DFT results

- C15H12S8 (P21/c): r2SCAN+rVV10 mean electron effective mass 21.00 electron masses
- monoclinic ordered CuInSe<sub>0.5</sub>S<sub>1.5</sub> (#5): r2SCAN mean electron effective mass 0.09 electron masses
- rhombohedral Rb<sub>2</sub>NaAmI<sub>6</sub> (#166): r2SCAN+rVV10 mean electron effective mass 2.50 electron masses
- rhombohedral Ba<sub>8</sub>AsP<sub>3</sub>Cl<sub>4</sub> (#166): r2SCAN+rVV10 mean electron effective mass 0.48 electron masses
- Sr2MnCdO2Se2 (Cm): r2SCAN mean electron effective mass 0.27 electron masses
- monoclinic CsFe<sub>2</sub>AuBr<sub>8</sub> (#12): r2SCAN+U+rVV10 mean electron effective mass 13.00 electron masses
- trigonal ScAl<sub>6</sub>GaAs<sub>8</sub> (#156): HSE06 (remark: doubtful) mean electron effective mass 2.45 electron masses
- K2MoF5 (P4/mmm): LDA (remark: not the ground state; doubtful) mean electron effective mass 2.61 electron masses